Simulation summary

r2SCAN run on orthorhombic scandium zirconium palladium silicide Sc2ZrPd4Si4 in Immm finished: unscreened plasma energy of free electrons = 3.01 eV, least unscreened plasma energy over polarisations = 2.47 eV, lowest plasmon = 17.70 eV, sunlight absorbed by an opaque piece = 48 %, daylight through a 10 nm film = 26 %, width of hyperbolic range = 0.00 eV